First-principles data

With r2SCAN, we obtain for La2Au4InAl3 (P-4m2, No. 115) an average Bader charge of La of 1.63 e, an average Bader charge of Au of -2.01 e, an average Bader charge of In of 0.29 e and an average Bader charge of Al of 1.50 e. Calculations on Mg4Zn3Sb2O12 (C2/c, No. 15) with r2SCAN yield an average Bader charge of Mg of 1.75 e, an average Bader charge of Zn of 1.33 e, an average Bader charge of Sb of 3.00 e and an average Bader charge of O of -1.42 e.